Calculations on Pd₈Ho₃Sb₄ (Pm3̄m) with r2SCAN meta-GGA yield a volumetric mass density of 10.47 g/cm^3 and a density of states at the Fermi level of 0.263 per eV per atom.

Calculations on MgPbSe₂ (P3m1) with rev-vdW-DF2 yield a formation energy of -0.86 eV atom⁻¹.

Calculations on In₃CdBa (I4̄m2) with r2SCAN, for the best-conducting or the mean polarisation (remark: above a zero of ε1 at 1.15 eV that is too damped to count) yield a lowest plasmon energy ħω_p (highest-conductivity or averaged polarization) of 10.18 eV.

With GGA-PBEsol, we obtain for InP (+1.2% uniaxial strain along [110]) a volumetric mass density of 4.755 g/cm^3, a ⟨d_NN⟩ of 2.544 Å, a shortest P–neighbor distance in the first coordination shell of 2.544 Å, a maximum first-shell P–neighbour separation r_max of 2.551 Å and an average Poisson strain of -0.341 %. Experiment gives unstrained InP (cubic -43m, F-43m) a density of 4787 kg/m³.